Computed values

MgLaRhGe2 in I-4m2, (100) surface, 12.5 Å film / optB88-vdW / calculated band gap: 0.00 eV